r²SCAN+rVV10 predicts that Pt2SbTe [R3m, No. 160] (remark: metallic, and in good metals electrons carry most of the heat) has a K/G of 3.42, a vl of 2.92 km/s, a speed of sound (transverse waves) of 1.34 km/s, an average sound velocity of 1.51 km/s, a T_Debye of 159 K and a minimum phonon thermal conductivity of 0.39 W/(m·K).
DFT (r2SCAN) gives ScFe5 [F-43m, No. 216] (remark: metallic, and in good metals electrons carry most of the heat) a K/G of 1.95, a vl of 5.77 km/s, a speed of sound (transverse waves) of 3.19 km/s, an average sound velocity of 3.55 km/s, a T_Debye of 446 K and a minimum phonon thermal conductivity of 1.2 W/(m·K).
DFT (r2SCAN) gives FePt5 [P4/mmm, No. 123] (remark: metallic, and in good metals electrons carry most of the heat) a K/G of 3.49, a vl of 4.21 km/s, a speed of sound (transverse waves) of 1.92 km/s, an average sound velocity of 2.16 km/s, a T_Debye of 262 K and a minimum phonon thermal conductivity of 0.74 W/(m·K).
DFT (r2SCAN) gives MgCu2In2 [Pmmn, No. 59] (remark: metallic, and in good metals electrons carry most of the heat) a K/G of 1.87, a vl of 4.39 km/s, a speed of sound (transverse waves) of 2.45 km/s, an average sound velocity of 2.73 km/s, a T_Debye of 308 K and a minimum phonon thermal conductivity of 0.74 W/(m·K).
DFT (r2SCAN) gives InRh4S8 [F-43m] (remark: metallic, and in good metals electrons carry most of the heat) a K/G of 3.58, a vl of 4.62 km/s, a speed of sound (transverse waves) of 2.08 km/s, an average sound velocity of 2.35 km/s, a T_Debye of 259 K and a minimum phonon thermal conductivity of 0.67 W/(m·K).
r²SCAN+rVV10 predicts that Rb3Ta2AsS11 [Cc, No. 9] has a K/G of 1.75, a vl of 3.01 km/s, a speed of sound (transverse waves) of 1.72 km/s, an average sound velocity of 1.91 km/s, a T_Debye of 192 K and a minimum phonon thermal conductivity of 0.41 W/(m·K).
DFT (r2SCAN) gives MgAg4In [C2/m, No. 12] (remark: metallic, and in good metals electrons carry most of the heat) a K/G of 4.64, a vl of 3.58 km/s, a speed of sound (transverse waves) of 1.47 km/s, an average sound velocity of 1.66 km/s, a T_Debye of 188 K and a minimum phonon thermal conductivity of 0.52 W/(m·K).
DFT (r2SCAN) gives La3CuGa10 [Pmmm, No. 47] (remark: metallic, and in good metals electrons carry most of the heat) a K/G of 1.42, a vl of 4.72 km/s, a speed of sound (transverse waves) of 2.85 km/s, an average sound velocity of 3.15 km/s, a T_Debye of 341 K and a minimum phonon thermal conductivity of 0.77 W/(m·K).
r²SCAN+rVV10 gives antimony(V) fluoride [C2/c, No. 15] a K/G of 1.81, a vl of 2.92 km/s, a speed of sound (transverse waves) of 1.65 km/s, an average sound velocity of 1.83 km/s, a T_Debye of 228 K and a minimum phonon thermal conductivity of 0.60 W/(m·K).
DFT (r2SCAN) gives Ca2Al3O5(OH)3 [Cmce, No. 64] a K/G of 2.04, a vl of 7.50 km/s, a speed of sound (transverse waves) of 4.08 km/s, an average sound velocity of 4.56 km/s, a T_Debye of 610 K and a minimum phonon thermal conductivity of 1.8 W/(m·K).
DFT (r2SCAN) gives Mn3RhP2 [Pmc2_1, No. 26] (remark: metallic, and in good metals electrons carry most of the heat) a K/G of 1.88, a vl of 5.19 km/s, a speed of sound (transverse waves) of 2.89 km/s, an average sound velocity of 3.22 km/s, a T_Debye of 404 K and a minimum phonon thermal conductivity of 1.1 W/(m·K).
r²SCAN+rVV10 predicts that ErAgP2Se6 [P-31c, No. 163] has a K/G of 1.87, a vl of 2.94 km/s, a speed of sound (transverse waves) of 1.64 km/s, an average sound velocity of 1.83 km/s, a T_Debye of 186 K and a minimum phonon thermal conductivity of 0.40 W/(m·K).
DFT (r2SCAN) gives Nb2Pd4Au3 [C2/m, No. 12] (remark: metallic, and in good metals electrons carry most of the heat) a K/G of 2.83, a vl of 4.62 km/s, a speed of sound (transverse waves) of 2.26 km/s, an average sound velocity of 2.54 km/s, a T_Debye of 300 K and a minimum phonon thermal conductivity of 0.80 W/(m·K).
DFT (r2SCAN) predicts that BaSr2Ga4 [Immm, No. 71] (remark: metallic, and in good metals electrons carry most of the heat) has a K/G of 1.69, a vl of 3.70 km/s, a speed of sound (transverse waves) of 2.13 km/s, an average sound velocity of 2.37 km/s, a T_Debye of 226 K and a minimum phonon thermal conductivity of 0.46 W/(m·K).
r²SCAN+U predicts that NiTi(PO4)2 [R3, No. 146] has a K/G of 2.24, a vl of 8.14 km/s, a speed of sound (transverse waves) of 4.30 km/s, an average sound velocity of 4.81 km/s, a T_Debye of 627 K and a minimum phonon thermal conductivity of 1.8 W/(m·K).
r²SCAN+rVV10 gives AuBiSb2 [C2/m, No. 12] (remark: metallic, and in good metals electrons carry most of the heat) a K/G of 2.66, a vl of 3.12 km/s, a speed of sound (transverse waves) of 1.56 km/s, an average sound velocity of 1.75 km/s, a T_Debye of 174 K and a minimum phonon thermal conductivity of 0.39 W/(m·K).
r²SCAN+rVV10 gives K2MgCdSb2 [P-4m2, No. 115] a K/G of 1.70, a vl of 3.45 km/s, a speed of sound (transverse waves) of 1.98 km/s, an average sound velocity of 2.20 km/s, a T_Debye of 208 K and a minimum phonon thermal conductivity of 0.42 W/(m·K).
DFT (r2SCAN) gives La2Co3Ni [R-3m, No. 166] (remark: metallic, and in good metals electrons carry most of the heat) a K/G of 2.82, a vl of 3.91 km/s, a speed of sound (transverse waves) of 1.92 km/s, an average sound velocity of 2.16 km/s, a T_Debye of 251 K and a minimum phonon thermal conductivity of 0.66 W/(m·K).
DFT (r2SCAN) predicts that VPd6Cu5 [Cmmm, No. 65] (remark: metallic, and in good metals electrons carry most of the heat) has a K/G of 3.74, a vl of 4.73 km/s, a speed of sound (transverse waves) of 2.10 km/s, an average sound velocity of 2.37 km/s, a T_Debye of 297 K and a minimum phonon thermal conductivity of 0.88 W/(m·K).
r²SCAN+rVV10 gives CuInGa4Se8 [P-42m] a K/G of 1.86, a vl of 3.89 km/s, a speed of sound (transverse waves) of 2.18 km/s, an average sound velocity of 2.42 km/s, a T_Debye of 250 K and a minimum phonon thermal conductivity of 0.55 W/(m·K).
DFT (r2SCAN) predicts that Hf7ZrO16 [P1, No. 1] has a K/G of 1.88, a vl of 6.16 km/s, a speed of sound (transverse waves) of 3.44 km/s, an average sound velocity of 3.83 km/s, a T_Debye of 510 K and a minimum phonon thermal conductivity of 1.5 W/(m·K).
DFT (r2SCAN) predicts that Li5TaO5 [C2/c] has a K/G of 1.73, a vl of 5.80 km/s, a speed of sound (transverse waves) of 3.31 km/s, an average sound velocity of 3.68 km/s, a T_Debye of 504 K and a minimum phonon thermal conductivity of 1.5 W/(m·K).
DFT (r2SCAN) gives TaPd4Au4 [I4/mmm, No. 139] (remark: metallic, and in good metals electrons carry most of the heat) a K/G of 3.34, a vl of 3.95 km/s, a speed of sound (transverse waves) of 1.83 km/s, an average sound velocity of 2.06 km/s, a T_Debye of 242 K and a minimum phonon thermal conductivity of 0.66 W/(m·K).
DFT (r2SCAN) predicts that Mn2RhIr [I4/mmm] (remark: metallic, and in good metals electrons carry most of the heat) has a K/G of 1.59, a vl of 5.42 km/s, a speed of sound (transverse waves) of 3.17 km/s, an average sound velocity of 3.51 km/s, a T_Debye of 439 K and a minimum phonon thermal conductivity of 1.2 W/(m·K).